Simulation summary

LiIr2Al [Fm-3m] by PBE -> net magnetisation 0.00 μB per formula unit
Zn2PdO3 [P-4m2] by r2SCAN -> net magnetisation 0.00 μB per formula unit
Al$_2$CoTi [R$\bar{3}$m, No. 166] by r2SCAN+rVV10 (remark: another spin order may be lower) -> net magnetisation 1.93 μB per formula unit
CaIrO3 [Cmcm] by PBEsol (remark: other calculations of this phase find no net moment) -> net magnetisation 0.53 μB per formula unit
MoAg2 [Immm] by PBEsol (remark: doubtful; another spin order may be lower) -> net magnetisation 0.88 μB per formula unit
CrGe$_2$F$_6$ [P$\bar{1}$, No. 2] by rev-vdW-DF2 (remark: another spin order may be lower) -> net magnetisation 4.00 μB per formula unit
BiSrNa$_3$O$_5$ [C2/m, No. 12] by r2SCAN+rVV10 -> net magnetisation 0.00 μB per formula unit
IrLaBa$_2$O$_6$ [Fm$\bar{3}$m, No. 225] by PBEsol -> net magnetisation 1.96 μB per formula unit
NiPt [R$\bar{3}$m, No. 166] by LDA -> net magnetisation 0.92 μB per formula unit
CrLaSb$_3$ [Pbcm, No. 57] by r2SCAN+rVV10 -> net magnetisation 0.00 μB per formula unit
Pb$_2$Zr$_3$Sc$_2$B$_8$ [P$\bar{6}$m2, No. 187] by PBEsol -> net magnetisation 0.00 μB per formula unit
PtV$_3$S$_7$Te [R3m, No. 160] by HSE06 (remark: another spin order may be lower) -> net magnetisation 3.01 μB per formula unit
FeAlNi$_2$ [P4/mmm, No. 123] by PBE (remark: another spin order may be lower) -> net magnetisation 3.36 μB per formula unit
Na2Ga2O(BO3)2 [Ama2] by HSE06 -> net magnetisation 0.00 μB per formula unit
PbTl$_3$Hf$_8$C$_4$ [R$\bar{3}$m, No. 166] by r2SCAN -> net magnetisation 0.00 μB per formula unit
Ag2FeO4 [Fddd] by r2SCAN -> net magnetisation 0.00 μB per formula unit
In$_2$Cu [Fm$\bar{3}$m, No. 225] by PBEsol -> net magnetisation 0.00 μB per formula unit
MnYSi [P4/nmm, No. 129] by r2SCAN -> net magnetisation 0.00 μB per formula unit
CsSc3Th2S6 [R-3m] by r2SCAN -> net magnetisation 0.00 μB per formula unit
Mg2In2SeS4 [P-3m1] by vdW-DF3-opt2 -> net magnetisation 0.00 μB per formula unit
Mn$_2$LiN$_2$ [P6$_3$/mmc, No. 194] by r2SCAN -> net magnetisation 0.00 μB per formula unit
FeVO$_3$ [R3c, No. 161] by LDA (remark: doubtful; other calculations of this phase find no net moment) -> net magnetisation 3.00 μB per formula unit
zinc-blende InP [F-43m] by HSE06 -> net magnetisation 0.00 μB per formula unit
Pt$_2$CsSi$_2$ [Fmmm, No. 69] by r2SCAN -> net magnetisation 0.00 μB per formula unit
KH$_3$Cl$_4$ [R3m, No. 160] by r2SCAN+rVV10 -> net magnetisation 0.00 μB per formula unit
Tl3Mo2Cl9 [R3m] by r2SCAN+U -> net magnetisation 0.00 μB per formula unit
AlInTeO$_6$ [P312, No. 149] by HSE06 -> net magnetisation 0.00 μB per formula unit
Al$_2$CoPt$_2$ [I4/mmm, No. 139] by PBEsol+SOC (remark: other calculations of this phase find no net moment) -> net magnetisation 1.68 μB per formula unit
ScAuO$_2$ [R$\bar{3}$m, No. 166] by HSE06 -> net magnetisation 0.00 μB per formula unit
MnS [Fm$\bar{3}$m, No. 225] by LDA (remark: not the ground state) -> net magnetisation 3.93 μB per formula unit
BiInCoLa$_4$ [Cmcm, No. 63] by r2SCAN -> net magnetisation 0.00 μB per formula unit
Mo$_2$NaKO$_4$ [R$\bar{3}$m, No. 166] by r2SCAN+U -> net magnetisation 0.00 μB per formula unit